Na5AuO4 (C2/m) was studied in r²SCAN, where its convex hull distance ΔE_hull equals 0.0 meV per atom, its E_coh equals 3.28 eV atom⁻¹, its mass density equals 4.29 g cm⁻³ and its formation energy with SOC equals -1.276 eV atom⁻¹.
Y5Ir2Sb (I4/mcm) was studied in r²SCAN, where its number of electrons in occupied 4d states per Y atom equals 2.0, its centroid of the occupied Y 4d PDOS (EF = 0) equals -2.20 eV, its number of electrons in occupied 5d states per Ir atom equals 8.1, its centroid of the occupied Ir 5d PDOS (EF = 0) equals -2.62 eV, its number of electrons in occupied 5s states per Sb atom equals 1.5 and its centroid of the occupied Sb 5s PDOS (EF = 0) equals -9.85 eV.
Within r²SCAN, alpha-GaPO4 is found to have a bulk-to-shear modulus ratio of 1.42, a longitudinal wave velocity of 4.77 km s⁻¹, a transverse elastic wave velocity vt of 2.87 km s⁻¹, a mean acoustic wave velocity of 3.18 km s⁻¹, a characteristic Debye temperature Θ of 404 K and a minimum phonon thermal conductivity of 1.1 W/m-K.
Within r²SCAN+U+rVV10, (H3O)Fe2O(AsF5)(AsF6)3F2 (P21/m) is found to have a cell volume per atom of 13.0 Å3/atom.
BaLaCuTe3 (Pnma) (at 300 K) was studied in r²SCAN+rVV10, where its median phonon mean free path for heat conduction equals 16 nm, its median group velocity vg of the heat carriers equals 1.4 km s⁻¹ and its median τph (heat carriers) equals 12 ps.
the rhombohedral CuAlO2(11-20)/hexagonal MoSe2(0001) interface, fit 2 was studied in r²SCAN+rVV10 with HSE06 band edges, where its hole barrier from CuAlO2 into MoSe2 equals 0.000534 eV and its electron barrier from MoSe2 into CuAlO2 equals 2.10 eV.
Within r²SCAN+rVV10, Y8SbAs3Te4 (R-3m) is found to have a density of states at the Fermi level with spin-orbit coupling of 0.38 per eV per atom.
NbCr2P (Cmcm) was studied in r²SCAN, where its imaginary part of the interband dielectric function at 0.5 eV equals 90, its imaginary part of the interband dielectric function at 0.75 eV equals 57, its imaginary part of the interband dielectric function at 1 eV equals 42, its imaginary part of the interband dielectric function at 1.25 eV equals 41, its imaginary part of the interband dielectric function at 1.5 eV equals 24 and its imaginary part of the interband dielectric function at 2 eV equals 24.
Within r²SCAN with HSE06 band edges, Si(B) in BaZn(BO3)F (P-6) (in the growth that favours it most) is found to have a formation energy in the +1 charge state with the Fermi level at the valence band maximum of -0.24 eV, a formation energy in the 0 charge state with the Fermi level at the valence band maximum of 2.83 eV and a formation energy in the -1 charge state with the Fermi level at the valence band maximum of 6.77 eV.
Zn2AlO2N (Cmc21) was studied in r²SCAN, where its CBM effective mass equals 0.28 m_e.
La2Co3NiP4 (P-4m2) was studied in r²SCAN, where its plasma frequency ωp equals 3.63 eV, its Fermi velocity vF (rms) equals 4.37 ×10⁵ m/s, its resistivity–mean free path product (ρλ) equals 17.0 ×10⁻¹⁶ Ω m², its lowest free-carrier plasma energy equals 1.45 eV, its maximum plasma energy ħω_p equals 4.33 eV and its product of bulk resistivity and mean free path (ρ0λ) along the optimal axis equals 12.0 ×10⁻¹⁶ Ω m².
Within dielectric-dependent PBE0, the GaN/amorphous Si0.5Ti0.5O1.22N0.52 interface (remark: a learned potential made the glass) is found to have a calculated insulator bandgap Eg of 4.575 eV.
the cubic TiN(100)/cubic CaSe(100) interface was studied in r²SCAN+rVV10 (remark: this method failed a lab check: work of separation), where its work per unit area to separate the interface into two free surfaces equals 0.52 J/m².
Within r²SCAN, TiMnFeGa (F-43m) is found to have a C11 of 152 GPa, a C12 of 92.0 GPa and a C44 of 97.2 GPa.
TiV2Ru (F-43m) was studied in LAK, where its ΔEf equals -0.31 eV atom⁻¹.
SrPd9Sb2 (I41/amd) was studied in r²SCAN, where its electric field gradient Vzz at Sr equals 0.88 ×10²¹ V/m², its Sr quadrupolar asymmetry parameter ηQ equals 0.00, its unsigned quadrupole coupling constant (QCC) of Sr equals 6.49 MHz, its Sr NQR frequency ν_NQR (highest line) equals 1.08 MHz, its electric field gradient Vzz at Sb equals 9.68 ×10²¹ V/m² and its Sb quadrupolar asymmetry parameter ηQ equals 0.49.